{"compound": "TiIr₂Ga", "space_group": "No. 139", "method": "HSE06 hybrid DFT", "remark": "without LO-TO splitting", "highest-frequency Γ mode without LO–TO splitting [1/cm]": 277}
{"compound": "ScPt₂Cd", "space_group": "No. 123", "method": "r2SCAN meta-GGA", "remark": "without LO-TO splitting", "highest-frequency Γ mode without LO–TO splitting [1/cm]": 282}
{"compound": "BaGaTaO₅", "space_group": "No. 15", "method": "r2SCAN meta-GGA", "remark": "without LO-TO splitting", "highest-frequency Γ mode without LO–TO splitting [1/cm]": 900}
{"compound": "Ti₂Zn₂NiCuAl₂", "space_group": "No. 115", "method": "DFT (PBEsol)", "remark": "without LO-TO splitting", "highest-frequency Γ mode without LO–TO splitting [1/cm]": 325}
{"compound": "K2PdS2", "space_group": "Cmc21", "method": "PET-OMat-S (machine-learned potential)", "remark": "without LO-TO splitting", "highest-frequency Γ mode without LO–TO splitting [1/cm]": 312}
{"compound": "LiSc₂TaO₆", "space_group": "No. 146", "system": "+1.5% isotropic strain within the (0001) plane", "method": "MACE-MPA-0 (machine-learned potential)", "remark": "without LO-TO splitting", "highest-frequency Γ mode without LO–TO splitting [1/cm]": 717}
{"compound": "CuScS₂", "space_group": "No. 122", "system": "sheared by +3.38% between the [001] and [110] axes", "method": "r2SCAN meta-GGA", "remark": "without LO-TO splitting", "highest-frequency Γ mode without LO–TO splitting [1/cm]": 363}
{"compound": "CuZnSnO4", "space_group": "Imma", "method": "r2SCAN meta-GGA", "remark": "without LO-TO splitting", "highest-frequency Γ mode without LO–TO splitting [1/cm]": 659}
{"compound": "α-B", "space_group": "R-3m", "method": "DFT (PBEsol)", "remark": "without LO-TO splitting", "highest-frequency Γ mode without LO–TO splitting [1/cm]": 1180}
{"compound": "Ti₃AsSe₃", "space_group": "No. 176", "method": "DFT (PBEsol)", "remark": "without LO-TO splitting", "highest-frequency Γ mode without LO–TO splitting [1/cm]": 324}
{"compound": "La₂ScAlO₆", "space_group": "No. 148", "method": "DFT (PBEsol)", "remark": "without LO-TO splitting", "highest-frequency Γ mode without LO–TO splitting [1/cm]": 719}
{"compound": "Nb3SeO8", "space_group": "C2/m", "method": "r2SCAN+D3(BJ)", "remark": "without LO-TO splitting", "highest-frequency Γ mode without LO–TO splitting [1/cm]": 687}
{"compound": "SbRh3", "space_group": "Pm-3m", "system": "+2.4% biaxial strain in the (001) plane", "method": "DFT (PBEsol)", "remark": "without LO-TO splitting", "highest-frequency Γ mode without LO–TO splitting [1/cm]": 230}
{"compound": "YCrF6", "space_group": "R-3", "system": "-4.5% biaxial strain in the (0001) plane, other dimensions held", "method": "DFT (PBEsol)", "remark": "without LO-TO splitting", "highest-frequency Γ mode without LO–TO splitting [1/cm]": 623}
{"compound": "NiCu2In4", "space_group": "R-3m", "system": "+3% biaxial strain in the (0001) plane, other dimensions held", "method": "DFT (PBEsol)", "remark": "without LO-TO splitting", "highest-frequency Γ mode without LO–TO splitting [1/cm]": 230}
{"compound": "ScP₅", "space_group": "No. 11", "method": "r2SCAN meta-GGA", "remark": "without LO-TO splitting", "highest-frequency Γ mode without LO–TO splitting [1/cm]": 511}